Simulation summary

Crystal, Space group, Case, Functional, Surface electron affinity [eV]
Cu₃Nb₂O₈ (001) surface, No. 2, "top layer half a plane of Cu, then O, from the bulk band edges", HSE06, 4.94